Formula & Method & Remark & Result \\
\hline
hexagonal CuAlO$_{2}$(10$\bar{1}$0) with a tetragonal W$_{2}$B(001) overlayer & r2SCAN+rVV10 & this method failed a lab check: work of separation & separation work 2.37 J/m² \\
InTaO$_{4}$(010)/Ti(0001) interface & r2SCAN+rVV10 & this method failed its lab check & ideal work of separation (W$_{sep}$) 3.82 J/m²; effective work of adhesion min(W$_{sep}$, 2γ_metal) 3.82 J/m²; Young contact angle θ$_{Y}$ 54 deg \\
tetragonal SnO$_{2}$(110) with an orthorhombic SnS(100) overlayer & r2SCAN+rVV10 & - & separation work 0.67 J/m²; shortest cross-interface distance d$_{min}$ 2.11 Å; interface dipole -1.79 eV \\
monoclinic NbSe$_{3}$(10$\bar{1}$) with a WC-type ZrTe(10$\bar{1}$1) overlayer & r2SCAN+rVV10 & - & separation work 1.41 J/m²; shortest film–substrate distance 2.60 Å; contact potential difference Φ(film) − Φ(substrate) -1.56 eV \\
tetragonal Ag$_{2}$BaGeS$_{4}$(100) with a hexagonal CaIn$_{2}$P$_{2}$(0001) overlayer & r2SCAN+rVV10 & - & separation work 1.26 J/m²; shortest film–substrate distance 2.47 Å; interface dipole -0.40 eV \\
cubic ZrO$_{2}$(111) with a cubic InSb(111)A overlayer & r2SCAN+rVV10 & - & separation work 0.44 J/m²; shortest film–substrate distance 2.39 Å \\
TaN-terminated Ta$_{2}$N(11$\bar{2}$1)/Re(0001) interface & r2SCAN+rVV10 & - & ideal work of separation (W$_{sep}$) 4.71 J/m²; effective work of adhesion min(W$_{sep}$, 2γ_metal) 4.71 J/m²; Young contact angle θ$_{Y}$ 62.1 deg; separation between the metal and substrate slabs 2.22 Å \\
monoclinic NbAs$_{2}$(10$\bar{1}$) with a body-centered tetragonal In(101) overlayer & r2SCAN+rVV10 & - & separation work 1.19 J/m²; shortest film–substrate distance 2.75 Å; contact potential difference Φ(film) − Φ(substrate) -1.18 eV \\
hexagonal WC(11$\bar{2}$0) with a hexagonal Ti(0001) overlayer & r2SCAN+rVV10 & - & separation work 6.35 J/m²; shortest film–substrate distance 2.22 Å; contact potential difference Φ(film) − Φ(substrate) -0.00748 eV \\
cubic SrO(100) with a rhombohedral CdCN$_{2}$(01$\bar{1}$2) overlayer & r2SCAN+rVV10 & - & separation work 0.575 J/m²; shortest film–substrate distance 2.28 Å; interface dipole 1.18 eV \\
hexagonal WS$_{2}$(0001) with a C15 YRh$_{2}$(111) overlayer & r2SCAN+rVV10 & this method failed a lab check: work of separation & separation work 1.82 J/m² \\
tetragonal TiSb$_{2}$(110) with a tetragonal TaO$_{2}$(100) overlayer & r2SCAN+rVV10 & - & separation work 2.31 J/m²; shortest film–substrate distance 2.12 Å \\
tetragonal CaMoO$_{4}$(001) with a rhombohedral MgCN$_{2}$(01$\bar{1}$2) overlayer, lattice match 2 & r2SCAN+rVV10 & - & separation work 0.515 J/m²; shortest film–substrate distance 2.13 Å; interface dipole 0.0137 eV \\
ZrSi$_{2}$(001)/Al(001) interface & r2SCAN+rVV10 & - & ideal work of separation (W$_{sep}$) 2.22 J/m²; effective work of adhesion min(W$_{sep}$, 2γ_metal) 2.22 J/m²; Young contact angle θ$_{Y}$ 31 deg; separation between the metal and substrate slabs 1.79 Å \\
tetragonal CdZnTe$_{2}$(112) [zincblende (110)] with a cubic ZrO$_{2}$(110) overlayer & r2SCAN+rVV10 & - & separation work 0.74 J/m²; shortest film–substrate distance 1.88 Å; interface dipole -1.82 eV \\
tetragonal ZrO$_{2}$(101) with a cubic CoSi$_{2}$(111) overlayer & r2SCAN+rVV10 & this method failed a lab check: work of separation & separation work 1.87 J/m² \\